HgCaSr4 in P4/mmm was studied in r²SCAN, where its formation energy equals -0.19 eV per atom. Within r2SCAN+SOC, B6C in R-3m (remark: The undoped crystal's own electrons and holes change the coefficient by 10 μV/K or more up to 10²¹ per cm³ at 300 K, up to 10²¹ at 600 K and up to 10²¹ at 900 K, and the second set's often at heavier doping and lower temperature too. Those values hang on the overlap, and on giving electrons and holes the same relaxation time. r2SCAN can close a real gap) is found to have a undoped conductivity over relaxation time (a, 300 K) of 47 ×10¹⁸ per Ω m s, a undoped conductivity over relaxation time (a, 600 K) of 54 ×10¹⁸ per Ω m s, a undoped conductivity over relaxation time (a, 900 K) of 62 ×10¹⁸ per Ω m s, a undoped conductivity over relaxation time (c, 300 K) of 33 ×10¹⁸ per Ω m s, a undoped conductivity over relaxation time (c, 600 K) of 36 ×10¹⁸ per Ω m s and a undoped conductivity over relaxation time (c, 900 K) of 39 ×10¹⁸ per Ω m s. Measurements on TiO2 (tetragonal) find a bulk modulus of 206 GPa (polycrystal, 293 K). Within r²SCAN, TiO2 in P42/nnm is found to have a bulk modulus of 70 GPa. Ta2MnSe6 in C2/m was studied in r2SCAN+SOC, where its orbital moments (spins along b, Ta) equals -0.022 μB. Within r2SCAN+U and HSE06, TiCr2MnO6 in R3 is found to have a strongest infrared line of 457 cm-1, a strongest infrared line's intensity of 2637 km/mol, a total infrared intensity of 10212 km/mol and a highest polar longitudinal frequency of 747 cm-1. Sr3In8 in Immm was studied in r²SCAN, where its volume equals 30.8 Å³ per atom. Within r2SCAN+U, AgMn3B4O12 in R32 is found to have a site moments (Ag) of -0.08 μB and a site moments (Mn) of 2.99 μB. Within r²SCAN, AgGa6Al5 in C2/m is found to have a mean Bader basin volume (Ag) of 19.3 Å³, a mean Bader basin volume (Ga) of 21.1 Å³ and a mean Bader basin volume (Al) of 12.5 Å³. La2SiO4CN2 in P2_1/c was studied in r²SCAN (remark: without LO-TO splitting), where its highest zone-center phonon frequency equals 2067 cm⁻¹. Within PBEsol, TiCo2ZnGe2 in P-3m1 is found to have a formation energy of -0.34 eV per atom. Within HSE06, Au3As2F18 in P2_1/c is found to have a theoretical band gap of 2.72 eV. Within PBEsol, Zn4HgSSe4 in R3m (-1% isotropic strain within the (10-10) plane) is found to have a lowest optical phonon at the zone centre (negative if imaginary) of 20.37 cm⁻¹. Within r²SCAN, PaRb3Ge2O8 in P-3m1 is found to have a mean Bader charge (Rb) of 0.87 e, a mean Bader charge (Pa) of 3.05 e, a mean Bader charge (Ge) of 2.41 e and a mean Bader charge (O) of -1.31 e. Sc2CrC3 in Pbam was studied in r²SCAN, where its shear modulus equals 129 GPa and its Young's modulus equals 311 GPa. the Ta5Sb4–Si(100) interface was studied in r2SCAN with HSE06 band edges (remark: this method failed its lab check), where its electron barrier equals 0.45 eV and its hole barrier equals 0.67 eV. A single In ↔ Mo site swap in Mo3InSe3 in P6_3/m (charge: 0) was studied in r2SCAN+rVV10, where its energy to exchange two nearby atoms equals 6.15 eV. InGe2Te3 in Immm (+3% (001) biaxial strain, out-of-plane dimension fixed) was studied in PBEsol, where its density of states within about 0.2 eV of the Fermi level equals 0.391 states/eV per atom, its energy relative to the unstrained cell equals 17.46 meV/atom and its mean in-plane stress, positive in tension equals 3.240 GPa. Within PET-OMAD-S (machine-learned potential), Ag2BeI2Br2 in Fmm2 is found to have a volume of 30.6 Å³ per atom. Nb3VSe6 in P6322 was studied in r²SCAN, where its magnetisation equals 0.12 T and its spin polarisation at Fermi level equals 66 %. Within r²SCAN, Cd2BiHoO6 in R3 is found to have an electron density of states mass of 0.28 m_e, an effective density of conduction states at 300 K of 3.7e+18 per cm³, a distance to the next conduction band of 3.21 eV, a hole mass of 4.4 m_e, a hole density of states mass of 7.3 m_e and an effective density of valence states at 300 K of 5e+20 per cm³. crystalline Zr3Sc on top of a-Al2O3, interfacial oxygen 7 nm⁻² was studied in r²SCAN (remark: a learned potential made the glass), where its work function of the parted electrode equals 3.289 eV and its unrelaxed work of separation equals 2.653 J/m². Within r2SCAN+rVV10, C10H10BCl3CuF4N2S2 in P-1 is found to have an energy above hull of 172 meV/atom, a cohesive energy of 4.70 eV/atom and a density of 2.00 g/cm³. Within HSE06, V2YLaO8 in I-4m2 is found to have a net magnetic moment of 0.00 μB per atom. Within r²SCAN, Mn8Nb3Zr in Cm (remark: metallic, and in good metals electrons carry most of the heat) is found to have a bulk over shear modulus of 1.10, a longitudinal sound speed of 5.43 km/s, a transverse sound speed of 3.48 km/s, a mean sound speed of 3.82 km/s, a Debye temperature of 460 K and a minimum lattice thermal conductivity of 1.1 W/(m K). Al2MgTeO6 in C2/c was studied in r²SCAN, where its mean on site force constant (Mg) equals 155 N/m, its mean on site force constant (Al) equals 436 N/m, its mean on site force constant (Te) equals 380 N/m and its mean on site force constant (O) equals 253 N/m. PtZr2Sc in Immm was studied in r²SCAN, where its theoretical band gap with spin-orbit coupling equals 0.00 eV. Within r²SCAN, PtLa2O4 in Cmce (at 600 kelvin) is found to have a median speed (heat carriers along the worst direction) of 2.3 km/s and a median lifetime (heat carriers along the worst direction) of 3.8 ps. spinel Cr2HgSe4 was studied in r2SCAN+SOC, where its orbital moments (spins along a, Cr) equals -0.008 μB and its orbital moments (spins along a, Se) equals 0.002 μB. VMgO2 in Fd-3m was studied in r2SCAN+U, where its formation energy equals -2.59 eV per atom. Within r²SCAN, Fe3Ta2Ge in P6_3/mmc is found to have a mean Bader charge (Ta) of 0.87 e, a mean Bader charge (Fe) of -0.31 e and a mean Bader charge (Ge) of -0.80 e. Within r2SCAN+U, FeYF6 in R-3 is found to have a largest spin moment within a sphere of 4.12 μB. Within r2SCAN+rVV10, Hg2PbRb2Te4 in C2/m is found to have a nearest neighbours (Hg–Te) of 2.76 Å, a nearest neighbours (Pb–Te) of 3.26 Å and a nearest neighbours (Rb–Te) of 3.73 Å.